First-principles data

crystal, symmetry, functional, lowest zone-center optical phonon frequency (negative if imaginary) [cm⁻¹]
orthorhombic Lu1 O4 W1, "Cmmm, No. 65", PBEsol, 53.17